When Si on Ga's site in BaGaAlTe4 (P4/nbm) (in the growth that favours it most) is calculated with r²SCAN+rVV10 with HSE06 band edges, the defect formation enthalpy with the Fermi energy at midgap is 0.14 eV.

We ran r²SCAN with HSE06 band edges on a sulfur substitutional on fluorine (SF) in Mg$_{5}$(BO$_{3}$)$_{3}$F (No. 62) (in the growth limit that most favours this defect) (remark: further charges may be stable) and found that its defect formation enthalpy with the Fermi energy at midgap is 3.13 eV.

We ran r²SCAN with HSE06 band edges on a strontium substitutional on potassium (SrK) in K$_{2}$HfH$_{6}$ (No. 189) (equilibrated with the crystal's decomposition phases) (remark: further charges may be stable) and found that its defect formation enthalpy with the Fermi energy at midgap is -0.59 eV.

We ran r²SCAN with HSE06 band edges on N on Zn's site in orthorhombic ZnGeN2 (Pna21) (in equilibrium with the phases into which the crystal would decompose) and found that its defect formation enthalpy with the Fermi energy at midgap is 7.74 eV.

When Zr on Nd's site in KNdS2 (R-3m) (in the growth that favours it most) is calculated with r²SCAN+rVV10 with HSE06 band edges (remark: further charges may be stable), the defect formation enthalpy with the Fermi energy at midgap is -0.63 eV.

When Li on Zn's site in Sr3ZnPtO6 (R-3c) (in the growth that favours it most) is calculated with r²SCAN with HSE06 band edges (remark: further charges may be stable), the defect formation enthalpy with the Fermi energy at midgap is -1.15 eV.

When Tm on Y's site in YWN3 (C2/c) (site 4e at 0 0.09 0.25, in the growth that favours it most) is calculated with r²SCAN with HSE06 band edges, the defect formation enthalpy with the Fermi energy at midgap is 0.10 eV.

When Cl on S's site in CsTmS2 (R-3m) (in the growth that favours it most) is calculated with r²SCAN+rVV10 with HSE06 band edges, the defect formation enthalpy with the Fermi energy at midgap is -0.40 eV.

When an iron substitutional on vanadium (Fe$_\text{V}$) in tetragonal zircon bismuth vanadate (in the growth limit that most favours this defect) is calculated with r²SCAN with HSE06 band edges (remark: further charges may be stable), the defect formation enthalpy with the Fermi energy at midgap is 0.65 eV.